DFT results

r²SCAN predicts that orthorhombic TiCoGe2 in Pbam, no. 55 has a mean Ti Bader volume of 10.4 Å3, a mean Co Bader volume of 12.0 Å3 and a mean Ge Bader volume of 16.5 Å3.
r²SCAN predicts that Ag7VF12 in R-3 has a mean Ag Bader volume of 18.8 Å3, a mean V Bader volume of 6.1 Å3 and a mean F Bader volume of 13.6 Å3.
r²SCAN gives orthorhombic Y2PSe in Pmmn, no. 59 a mean Y Bader volume of 15.5 Å3, a mean P Bader volume of 30.9 Å3 and a mean Se Bader volume of 31.8 Å3.
r²SCAN+rVV10 gives triclinic C20H14ClNO3 in P-1, no. 2 a mean C Bader volume of 9.9 Å3, a mean H Bader volume of 6.1 Å3, a mean O Bader volume of 16.3 Å3, a mean N Bader volume of 13.3 Å3 and a mean Cl Bader volume of 31.0 Å3.
r²SCAN+U gives monoclinic Li4ScUO6 in C2, no. 5 a mean Li Bader volume of 3.3 Å3, a mean Sc Bader volume of 8.2 Å3, a mean U Bader volume of 15.0 Å3 and a mean O Bader volume of 15.3 Å3.
r²SCAN predicts that orthorhombic ZrTi7Ni5 in Imm2, no. 44 has a mean Zr Bader volume of 17.7 Å3, a mean Ti Bader volume of 12.6 Å3 and a mean Ni Bader volume of 16.8 Å3.
r²SCAN predicts that hexagonal MgIr3B2 in P6/mmm, no. 191 has a mean Mg Bader volume of 6.1 Å3, a mean Ir Bader volume of 19.3 Å3 and a mean B Bader volume of 6.4 Å3.
r²SCAN predicts that orthorhombic Nb8Al in Fmmm, no. 69 has a mean Nb Bader volume of 18.1 Å3 and a mean Al Bader volume of 15.4 Å3.
r²SCAN predicts that tetragonal NiZn8 in I4/mmm, no. 139 has a mean Ni Bader volume of 13.2 Å3 and a mean Zn Bader volume of 13.3 Å3.
r²SCAN+rVV10 gives triclinic C22H28I2N4O2PtS2 in P-1, no. 2 a mean I Bader volume of 47.0 Å3.
r²SCAN+rVV10 predicts that monoclinic C8H10N4Se2 in C2/c, no. 15 has a mean C Bader volume of 9.5 Å3, a mean H Bader volume of 6.2 Å3, a mean N Bader volume of 13.4 Å3 and a mean Se Bader volume of 30.0 Å3.
r²SCAN+U+rVV10 gives triclinic CsMgFe2I8 in P1, no. 1 a mean Cs Bader volume of 42.1 Å3, a mean Mg Bader volume of 6.7 Å3, a mean Fe Bader volume of 15.1 Å3 and a mean I Bader volume of 48.4 Å3.
r²SCAN+U gives monoclinic Mn4FeO8 in C2/m, no. 12 a mean Mn Bader volume of 8.1 Å3, a mean Fe Bader volume of 7.7 Å3 and a mean O Bader volume of 13.9 Å3.
r²SCAN predicts that RhAu2In2Bi2 in C2/m has a mean Rh Bader volume of 20.0 Å3, a mean Au Bader volume of 25.3 Å3, a mean In Bader volume of 20.4 Å3 and a mean Bi Bader volume of 28.1 Å3.
r²SCAN gives orthorhombic La7Co2Ag2 in Imm2, no. 44 a mean La Bader volume of 28.4 Å3, a mean Co Bader volume of 25.3 Å3 and a mean Ag Bader volume of 33.5 Å3.
r²SCAN+rVV10 predicts that triclinic C4H6O2S4 in P-1, no. 2 has a mean C Bader volume of 8.8 Å3, a mean H Bader volume of 6.0 Å3, a mean O Bader volume of 17.7 Å3 and a mean S Bader volume of 23.5 Å3.
r²SCAN+rVV10 gives BaAg2SbAs in P4/nmm a mean Ba Bader volume of 26.8 Å3, a mean Ag Bader volume of 21.4 Å3, a mean Sb Bader volume of 31.1 Å3 and a mean As Bader volume of 24.0 Å3.
r²SCAN+rVV10 gives tetragonal AlSnSe2 in I4/mcm, no. 140 a mean Al Bader volume of 6.4 Å3, a mean Sn Bader volume of 27.8 Å3 and a mean Se Bader volume of 35.0 Å3.
r²SCAN predicts that cubic Y3AlN in Pm-3m, no. 221 has a mean Y Bader volume of 17.4 Å3, a mean Al Bader volume of 40.9 Å3 and a mean N Bader volume of 15.6 Å3.
r²SCAN predicts that orthorhombic TiRh2 in Pnma, no. 62 has a mean Ti Bader volume of 8.8 Å3 and a mean Rh Bader volume of 16.9 Å3.
r²SCAN+U predicts that triclinic CuPdPuO6 in P-1, no. 2 has a mean Cu Bader volume of 9.8 Å3, a mean Pd Bader volume of 11.0 Å3, a mean Pu Bader volume of 13.8 Å3 and a mean O Bader volume of 12.1 Å3.
r²SCAN predicts that tetragonal Cu2ZnSnS4 in P-42m, no. 111 has a mean Cu Bader volume of 13.9 Å3, a mean Zn Bader volume of 13.2 Å3, a mean Sn Bader volume of 18.6 Å3 and a mean S Bader volume of 24.7 Å3.
r²SCAN predicts that ZrVSn in P4/nmm has a mean Zr Bader volume of 17.2 Å3, a mean V Bader volume of 14.5 Å3 and a mean Sn Bader volume of 28.2 Å3.
r²SCAN+U+rVV10 predicts that orthorhombic Pb3MnCl8 in C222, no. 21 has a mean Pb Bader volume of 24.3 Å3, a mean Mn Bader volume of 11.5 Å3 and a mean Cl Bader volume of 34.0 Å3.